[r2SCAN+D3] N2 O6 Sr1 [Pa-3, No. 205]: E_f = -1.2 eV atom⁻¹; vs experiment: formation enthalpy = -982.36 kJ/mol (single crystal, 298.15 K)
[r2SCAN meta-GGA] Hf4Bi2AsP [P-3m1]: E_f = -0.8 eV atom⁻¹
[DFT (PBEsol)] BaCuP [P63/mmc]: E_f = -0.8 eV atom⁻¹
[r2SCAN meta-GGA] Ac6OsO12 [R-3]: E_f = -3.1 eV atom⁻¹
[PET-OMAD-S (machine-learned potential)] Cu2 Hg1 In2 S1 Se4 [Cm, No. 8]: E_f = -0.4 eV atom⁻¹
[HSE06 hybrid DFT] Fe1 In5 Y3 [P-62m, No. 189] (remark: not the ground state; doubtful): E_f = -0.5 eV atom⁻¹
[PET-MAD-S 1.6 (machine-learned potential)] B1 Nb1 W1 [Cmcm, No. 63]: E_f = -0.5 eV atom⁻¹
[OFR2] ZnCdSe2 [Pmc21]: E_f = -0.7 eV atom⁻¹